Computed values

formula; symmetry; theory; result
cubic Sc2PdAg; Fm-3m; r2SCAN; "shear modulus 32.8 GPa; Young's modulus 89.2 GPa; Poisson ratio 0.36; density 6.70 g/cm³; hydrostatic bulk modulus 105 GPa; universal anisotropy index 0.14"
orthorhombic RbBi(SCN)4; P21212; r2SCAN; "shear modulus 8.5 GPa; Young's modulus 20.7 GPa; Poisson ratio 0.22; density 3.02 g/cm³; hydrostatic bulk modulus 11.6 GPa; universal anisotropy index 0.91"
triclinic ReSi7O16; P1; r2SCAN; "shear modulus 32 GPa; Young's modulus 63 GPa"
rhombohedral Mg2InCr3S8; R-3m; r2SCAN; "shear modulus 34.2 GPa; Young's modulus 90.2 GPa; Poisson ratio 0.32; density 3.46 g/cm³; hydrostatic bulk modulus 82.4 GPa; universal anisotropy index 0.75"